First-principles data

| formula | symmetry | case | theory | remark | result |
|---|---|---|---|---|---|
| tetragonal Mg2HgZnSe4 | I-42m | - | HSE06 hybrid DFT | - | electronic permittivity 5.66; refractive index 2.38; birefringence 0.072; reflectance below the gap 0.166; electronic polarisability 29.9 Å³ per formula unit |
| monoclinic KSbSeS | C2 | 121Sb Mössbauer spectrum | r²SCAN+rVV10 | - | mean isomer shift against InSb -4.34 mm/s |
| K2Hg3C22 | Cmmm | - | r2SCAN meta-GGA | - | formation energy -0.02 eV/atom |
| tetragonal ZrTi2ZnC | P4/mmm | - | r2SCAN meta-GGA | - | elastic constant (C11) 322 GPa; elastic constant (C12) 72.6 GPa; elastic constant (C13) 49.4 GPa; elastic constant (C33) 351 GPa; elastic constant (C44) 80.7 GPa; elastic constant (C66) 102 GPa |
| triclinic K5Tl(CO3)Se3 | P-1 | - | r2SCAN meta-GGA | - | mean Bader basin volume (K) 21.0 Å³; mean Bader basin volume (Tl) 25.4 Å³; mean Bader basin volume (C) 3.7 Å³; mean Bader basin volume (O) 17.8 Å³; mean Bader basin volume (Se) 41.9 Å³ |
| Heusler LuCu2In | Fm-3m | - | r2SCAN meta-GGA | - | elastic constant (C11) 144 GPa; elastic constant (C12) 81.7 GPa; elastic constant (C44) 63.0 GPa |
| orthorhombic CrFe14Ge | Cmmm | - | r2SCAN meta-GGA | - | states at the Fermi level per eV per atom of its element (Cr 3d) 1.13; states at the Fermi level per eV per atom of its element (Fe 3d) 0.50; states at the Fermi level per eV per atom of its element (Ge 4s) 0.062; states at the Fermi level per eV per atom of its element (Ge 4p) 0.31 |
| Ba2TiSe4 | P21/m | - | r²SCAN+rVV10 and r²SCAN | - | electron Frohlich coupling 3.64; electron polaron binding 63 meV; electron polaron mass 4.2 m_e; hole Frohlich coupling 3.18; hole polaron binding 56 meV; mean longitudinal polar phonon 16 meV |
| delafossite LaCuO2 | R-3m | temperature: 300 | r²SCAN+U | - | lattice thermal conductivity along c at 300 K by the Boltzmann equation in r2SCAN+U 22.32 W/(m K) |
| tetragonal Ru2HfIn | P4/mmm | - | r2SCAN meta-GGA | - | electrons per atom (filled shells, Ru 4d) 7.5; band centre from the Fermi level (filled shells, Ru 4d) -1.82 eV; electrons per atom (filled shells, Hf 5d) 2.8; band centre from the Fermi level (filled shells, Hf 5d) -2.42 eV; electrons per atom (filled shells, In 5s) 1.0; band centre from the Fermi level (filled shells, In 5s) -6.28 eV |
| Ba4H4At3I | I4mm | - | r2SCAN meta-GGA | - | lowest optical phonon at the zone centre (negative if imaginary) 47.26 cm⁻¹; mean electronic relative permittivity 4.468; long-wavelength refractive index (mean over directions) 2.114; birefringence (extraordinary less ordinary index) 0.003 |
| trigonal LiTlNpF6 | P-31c | - | r²SCAN+U | - | other spins edge below the valence band top 1.20 eV; other spins edge above the conduction band bottom 0.25 eV |
| tetragonal Sc4TiPt5 | P4/mmm | - | r2SCAN meta-GGA | - | shear modulus 39.1 GPa; Young's modulus 108 GPa; Poisson ratio 0.38; density 11.5 g/cm³; hydrostatic bulk modulus 154 GPa; universal anisotropy index 0.72 |
| orthorhombic La5NiGa2 | Pbam | - | r2SCAN meta-GGA | - | electrons per atom (filled shells, La 5d) 2.2; band centre from the Fermi level (filled shells, La 5d) -1.37 eV; electrons per atom (filled shells, La 4f) 0.1; band centre from the Fermi level (filled shells, La 4f) -1.07 eV; electrons per atom (filled shells, Ni 3d) 8.8; band centre from the Fermi level (filled shells, Ni 3d) -2.32 eV |
| orthorhombic Hf3PN6 | Cmc21 | - | r2SCAN meta-GGA | - | volume 11.3 Å³/atom |
| cubic HfNbF6 | Fm-3m | (111) plane strained biaxially by +0.5% | CHGNet 0.3.0 (machine-learned potential) | - | volume 19.1 Å³/atom |
| Sr2ZrPt4Ga3 | P-4m2 | - | r2SCAN meta-GGA | - | field gradient Vzz (Sr) 2.51 ×10²¹ V/m²; field gradient's asymmetry (Sr) 0.12; quadrupole coupling size (Sr) 18.5 MHz; highest NQR line (Sr) 3.08 MHz; field gradient Vzz (Zr) 5.23 ×10²¹ V/m²; field gradient's asymmetry (Zr) 0.00 |
| tetragonal Zr2Ni2GaBi | I-42d | electrons | r²SCAN + SOC | The undoped crystal's own electrons and holes change the coefficient by 10 μV/K or more up to 10¹⁸ per cm³ at 600 K and up to 10¹⁹ at 900 K, and the second set's often at heavier doping and lower temperature too. Those values hang on the gap, and on giving electrons and holes the same relaxation time. HSE06 gives these bands a gap of 0.60 eV | Seebeck coefficient at 300 K (doping 1e+18 per cm³) -560 μV/K; Seebeck coefficient at 300 K (doping 1e+19 per cm³) -364 μV/K; Seebeck coefficient at 300 K (doping 1e+20 per cm³) -185 μV/K; Seebeck coefficient at 300 K (doping 1e+21 per cm³) -50 μV/K |
| rhombohedral CaMgSe2 | R-3m | Mg vacancy (V_Mg), at the chemical potential limit most favorable to the defect | r²SCAN with HSE06 band edges | - | formation energy with Fermi level in mid gap 0.01 eV |
| CoNi2Zn | I4/mmm | - | r2SCAN meta-GGA | - | volume 11.2 Å³/atom |
| monoclinic Nb5C2 | C2/c | - | r2SCAN meta-GGA | - | mean interband ε2 from 800 to 2500 nm 46 |
| orthorhombic BaCu2Ga2Al | Cmcm | - | r2SCAN meta-GGA | - | field gradient Vzz (Ba) -11.2 ×10²¹ V/m²; field gradient's asymmetry (Ba) 0.08; quadrupole coupling size (Ba) 63.9 MHz; highest NQR line (Ba) 32.0 MHz; field gradient Vzz (Cu) -1.66 ×10²¹ V/m²; field gradient's asymmetry (Cu) 0.64 |
| cubic Cr3Cu | Pm-3n | - | DFT (PBEsol) | - | density 8.143 g/cm³; mean distance to the nearest neighbour 2.303 Å; lattice constant a 4.474 Å; mean distance from Cu to its 12 nearest neighbours 2.501 Å |
| orthorhombic MnCo2Ga4 | Cmmm | - | r2SCAN meta-GGA | - | density 7.89 g/cm³; energy above competing phases 24 meV/atom; cohesive energy 3.63 eV/atom; states at Fermi level 0.29 per eV per atom |